Calculations on Y2RuGeSi (C2/m) with r2SCAN yield a modulus of rigidity of 63.4 GPa, an elastic modulus (E) of 158 GPa, a Poisson ratio of 0.25, a theoretical density of 6.26 g/cm^3, a K of 105 GPa and a Ranganathan–Ostoja-Starzewski anisotropy index of 0.25.

With r2SCAN, we obtain for CaB2TeO6 (R-3) a modulus of rigidity of 50.2 GPa, an elastic modulus (E) of 132 GPa, a Poisson ratio of 0.31, a theoretical density of 4.02 g/cm^3, a K of 112 GPa and a Ranganathan–Ostoja-Starzewski anisotropy index of 1.2.

Calculations on Y3BiS2 (P-3m1) with r2SCAN yield a modulus of rigidity of 45.0 GPa, an elastic modulus (E) of 114 GPa, a Poisson ratio of 0.27, a theoretical density of 6.16 g/cm^3, a K of 81.6 GPa and a Ranganathan–Ostoja-Starzewski anisotropy index of 1.4.

Calculations on Ta2Pd9Cu (P4/mmm) with r2SCAN yield a modulus of rigidity of 87.6 GPa, an elastic modulus (E) of 230 GPa, a Poisson ratio of 0.31, a theoretical density of 12.8 g/cm^3, a K of 202 GPa and a Ranganathan–Ostoja-Starzewski anisotropy index of 0.39.

Calculations on trigonal MnPd3Cu2 (No. 164) with r2SCAN yield a modulus of rigidity of 51.1 GPa, an elastic modulus (E) of 139 GPa, a Poisson ratio of 0.36, a theoretical density of 10.1 g/cm^3, a K of 162 GPa and a Ranganathan–Ostoja-Starzewski anisotropy index of 4.2.

With r2SCAN+U, we obtain for monoclinic Sr3LaMn4O10 (No. 6) a modulus of rigidity of 72.4 GPa, an elastic modulus (E) of 180 GPa, a Poisson ratio of 0.24, a theoretical density of 5.60 g/cm^3, a K of 115 GPa and a Ranganathan–Ostoja-Starzewski anisotropy index of 0.18.

Calculations on monoclinic Lu2GeO5 (No. 15) with r2SCAN yield a modulus of rigidity of 54.8 GPa, an elastic modulus (E) of 136 GPa, a Poisson ratio of 0.24, a theoretical density of 7.73 g/cm^3, a K of 77.5 GPa and a Ranganathan–Ostoja-Starzewski anisotropy index of 1.3.

Calculations on Sr2CdUO6 (P21/c) with r2SCAN yield a modulus of rigidity of 44.3 GPa, an elastic modulus (E) of 118 GPa, a Poisson ratio of 0.33, a theoretical density of 6.88 g/cm^3, a K of 117 GPa and a Ranganathan–Ostoja-Starzewski anisotropy index of 0.08.

Calculations on tetragonal Ba2ZnGa3Ge4 (No. 115) with r2SCAN yield a modulus of rigidity of 31.4 GPa, an elastic modulus (E) of 79.7 GPa, a Poisson ratio of 0.27, a theoretical density of 6.17 g/cm^3, a K of 57.2 GPa and a Ranganathan–Ostoja-Starzewski anisotropy index of 0.88.

With r2SCAN+U, we obtain for V3O7 (I4/mmm) a modulus of rigidity of 67.7 GPa, an elastic modulus (E) of 179 GPa, a Poisson ratio of 0.33, a theoretical density of 3.78 g/cm^3, a K of 164 GPa and a Ranganathan–Ostoja-Starzewski anisotropy index of 0.35. Experiment gives V3O7 (C2/c) a density of 3.58 g/cm³.

With r2SCAN, we obtain for orthorhombic La5RuSn2 (No. 55) a modulus of rigidity of 23.4 GPa, an elastic modulus (E) of 60.7 GPa, a Poisson ratio of 0.29, a theoretical density of 6.71 g/cm^3, a K of 48.1 GPa and a Ranganathan–Ostoja-Starzewski anisotropy index of 0.39.

Calculations on triclinic PbHf7O16 (No. 1) with r2SCAN yield a modulus of rigidity of 108 GPa and an elastic modulus (E) of 273 GPa.

With r2SCAN, we obtain for cubic NbNiIn (No. 216) a modulus of rigidity of 74.1 GPa, an elastic modulus (E) of 191 GPa, a Poisson ratio of 0.29, a theoretical density of 8.36 g/cm^3, a K of 150 GPa and a Ranganathan–Ostoja-Starzewski anisotropy index of 0.15.

With r2SCAN, we obtain for hexagonal Ba3Sr4(BO3)3F5 (No. 186) a modulus of rigidity of 38.9 GPa, an elastic modulus (E) of 99.6 GPa, a Poisson ratio of 0.28, a theoretical density of 4.88 g/cm^3, a K of 75.1 GPa and a Ranganathan–Ostoja-Starzewski anisotropy index of 0.08. When Ba3Sr4(BO3)3F5 (P63mc) is measured, the density is 4.814 g/cm³ (calculated from X-ray cell, X-ray diffraction).

Calculations on tetragonal AlZr2O4(AsO4) (No. 82) with r2SCAN yield a modulus of rigidity of 93 GPa and an elastic modulus (E) of 246 GPa.

Calculations on hexagonal MnInO3 (No. 185) with r2SCAN+U yield a modulus of rigidity of 68.8 GPa, an elastic modulus (E) of 184 GPa, a Poisson ratio of 0.33, a theoretical density of 6.25 g/cm^3, a K of 184 GPa and a Ranganathan–Ostoja-Starzewski anisotropy index of 0.76.